r2SCAN gives orthorhombic VNiZn (space group Pmmn, no. 59) a plasma frequency of 4.14 eV, a rms Fermi velocity of 3.57 ×10⁵ m/s, a resistivity times mean free path of 11.9 ×10⁻¹⁶ Ω m², a lowest plasma frequency of 3.03 eV, a highest plasma frequency of 5.04 eV and a resistivity times mean free path along best axis of 7.62 ×10⁻¹⁶ Ω m².

r2SCAN gives phosphorus on the indium site adjacent to a tin-on-indium substitution (P(In)–Sn(In)) in zinc-blende indium monophosphide (space group F-43m, no. 216) a binding energy (positive if they attract) (P_In(+2) + Sn_In(+1) → P_In–Sn_In(+3)) of -0.56 eV, a binding energy (positive if they attract) (P_In(+1) + Sn_In(+1) → P_In–Sn_In(+2)) of -0.13 eV and a binding energy (positive if they attract) (P_In(0) + Sn_In(+1) → P_In–Sn_In(+1)) of 0.27 eV.

r²SCAN+U predicts that NiUO4 (space group Imma) has an elastic constant (C44) of 58.8 GPa, an elastic constant (C55) of 22.9 GPa and an elastic constant (C66) of 59.0 GPa.

r2SCAN gives hexagonal NaTaSe2 (space group P-6m2, no. 187) a formation energy of -1.06 eV/atom.